Calculated properties

formula; space group; functional; magnetization M [Bohr magnetons per atom]
rocksalt UO; -; DFT-PBE; 1.0
Zn3TeO6; R3; r2SCANh; 0.0